HSE06 gives CB electrons in M-fergusonite erbium niobate a maximum S²σ/τ at 300 K of 18 ×10¹⁰ W/(m K² s), a maximum S²σ/τ at 600 K of 38 ×10¹⁰ W/(m K² s) and a maximum S²σ/τ at 900 K of 44 ×10¹⁰ W/(m K² s).
r²SCAN predicts that a single copper impurity atom in Nb4SiC2 [Cmcm, orthorhombic] has a copper heat of solution of -0.21 eV, a Cu dissolution enthalpy under solute-saturated conditions of -0.19 eV, a change in supercell volume due to one Cu atom of -0.3 Å³ and a ΔH_sol(saturation) − ΔH_sol(elemental reference) of 0.02 eV.
r²SCAN gives Pu3Pd4 [R-3, rhombohedral] a perceptual lightness L* of 77, an a* value of 1 and a CIELAB yellow-blue coordinate b* of 5.
r²SCAN predicts that SrAgBeF5 [Cmcm, orthorhombic] has an E_above_hull of 72 meV/atom, an energy of cohesion of 4.77 eV/atom and a volumetric mass density of 4.03 g/cc.
r²SCAN predicts that CdAu2F8 [P4/mcc, tetragonal] has an average electron effective mass of 1.60 m_0.
r²SCAN gives La2Au [I4/mcm, tetragonal] a bandgap calculated with spin–orbit coupling (SOC) of 0.00 eV.
r2SCAN shifted to the HSE06 gap gives Ca2TaN3 [Cmc2_1, orthorhombic] a calculated E_onset − E_g of 0.08 eV, a direct absorption onset at α = 10 μm⁻¹ of 3.13 eV, an optical absorption coefficient for vertical transitions at a wavelength of 589 nm of 0.00 per μm and a η_max of an ideal 0.5 μm thick solar cell (direct transitions only) of 15.4 %.
r2SCAN+U predicts that CrNb3(PO4)6 [R3] has a vibrational free energy F_vib at T = 50 K of 94 meV/atom, a vibrational free energy F_vib at T = 100 K of 93 meV/atom, a vibrational free energy F_vib at T = 200 K of 86 meV/atom, a vibrational free energy F_vib at T = 298 K of 73 meV/atom, a vibrational free energy F_vib at T = 600 K of 1 meV/atom and a vibrational free energy F_vib at T = 1000 K of -144 meV/atom.
r²SCAN predicts that Mg3Rh3Ge [R-3m, rhombohedral] has a real permittivity ε′ at 633 nm of 1.4 and an ε″(633 nm) of 25.
HSE06+D3 predicts that an atomically thin sheet of InGa2Te3 [C2/m, monoclinic] (1 ML) has an E_vac − E_VBM of 5.44 eV.
r²SCAN gives Na5EuNbP4 [Cc, monoclinic] a hole effective mass m_h* normal to the (001) plane of 22 m_0.
r²SCAN gives NpCr2Si2 [I4/mmm] a per-atom electron population of the occupied Si(3p) states of 2.9 and a Si 3p-band center vs. E_F (occupied states) of -3.08 eV.
r2SCAN+rVV10 predicts that CsLaGeI6 [P312, trigonal] has a Ge–I nearest-neighbor distance of 3.01 Å, a La–I nearest-neighbor distance of 3.17 Å and a Cs–I nearest-neighbor distance of 3.75 Å.
MACE-MPA-0 (machine-learned potential) gives Y9In3O2 [P-3m1, trigonal] an arithmetic mean of the Voigt and Reuss shear moduli of 36.96 GPa, a Young's modulus E in the Hill approximation of 92.78 GPa, a single-crystal elastic constant C11 of 115.2 GPa, a single-crystal elastic constant C12 of 37.96 GPa, a single-crystal elastic constant C13 of 34.66 GPa and a single-crystal elastic constant C33 of 123.0 GPa.
PET-MAD-S 1.6 (machine-learned potential) predicts that MgPd5 [Cmmm, orthorhombic] has a lowest zone-centre optic mode frequency (negative when imaginary) of 118.7 cm^-1.
r²SCAN gives Ca3RuIn3Sn2 [P-62m, hexagonal] an electric field gradient V_zz at Ca of 0.91 ×10²¹ V/m², an asymmetry parameter of the electric field gradient at Ca of 0.56, a Ca quadrupolar coupling constant C_Q (absolute value) of 0.894 MHz, a maximum calcium nuclear quadrupole resonance (NQR) frequency of 0.185 MHz, an electric field gradient V_zz at Ru of 0.92 ×10²¹ V/m² and an asymmetry parameter of the electric field gradient at Ru of 0.02.
r²SCAN predicts that Cr2Ir3Zn [P4/mmm, tetragonal] has a formation energy per atom of -0.25 eV/atom.
r²SCAN gives Mn6CoRu [C2/m, monoclinic] a bulk modulus K of 120 GPa.
r2SCAN+rVV10 gives P63/mmc Pr(0001) on P3121 IrGe4(10-11) a work per unit area to separate the interface into two free surfaces of 3.02 J/m², a shortest film–substrate distance of 2.86 Å and a CPD of -1.25 eV.
PBEsol predicts that LaLu5Bi2O6 [Cm, monoclinic] has a N(E) within ~0.4 eV of E_F of 0.239 states/eV per atom and a highest Γ-point phonon frequency of the simulation cell of 530.9 cm^-1.
r²SCAN gives Ca2Mg [P4/mmm, tetragonal] a Ca–Mg nearest-neighbor distance of 3.43 Å and a nearest-neighbour Ca–Ca distance of 3.93 Å.
r2SCAN+rVV10 gives CoSi2(111) (Fm-3m) with a V2B3(111) (Cmcm) overlayer a work per unit area to separate the interface into two free surfaces of 3.13 J/m², a shortest film–substrate distance of 1.98 Å and a CPD of -0.44 eV.
r²SCAN predicts that Gd3ScO6 [Cmc21] has a mean Bader charge on gadolinium atoms of 2.13 e, a mean Bader charge on scandium atoms of 2.00 e and a mean Bader charge on oxygen atoms of -1.40 e.
r²SCAN predicts that Nb5In [P4/mmm, tetragonal] (remark: metallic, and in good metals electrons carry most of the heat) has a κ_el at 300 K from the Wiedemann–Franz relation of 25 W/(m·K), a K/G of 3.38, a longitudinal wave velocity of 5.07 km/s, a sound velocity v_T (shear mode) of 2.34 km/s, a v_m of 2.63 km/s, a Debye temperature T_D of 296 K and a κ_ph,min of 0.77 W/(m·K).